Computed values

C4H6LiN3O6 (space group P-1) by r2SCAN+rVV10 -> unit cell volume 350.0 Å³, number of formula units Z 2
Zr5ZnAs3 (space group No. 193) by r2SCAN meta-GGA -> volume of the conventional unit cell (18 atoms) 332.5 Å³
Nb2Au3 (space group No. 69) by HISS -> volume of the conventional unit cell (Z = 4) 345.7 Å³
RbScBr3 (space group P63/mmc) by r2SCAN+rVV10 -> unit-cell volume (Z = 2) 305.1 Å³
Pb3CdSe2Te2 (space group No. 160) by GGA-PBEsol -> unit cell volume (hexagonal axes) 699.8 Å³, number of formula units Z 3, volume per atom 29.16 Å³
WMoS2Se2 (space group No. 6) by GFN1-xTB (tight binding) -> cell volume V 107.2 Å³, number of formula units Z 1
ilmenite-type ZnGeO3 (space group No. 148) by r2SCAN meta-GGA -> conventional cell volume (hexagonal axes) 295.9 Å³, number of formula units Z 6
BaIrO3 (space group No. 186) by rVV10 -> volume of the conventional unit cell (10 atoms) 153.1 Å³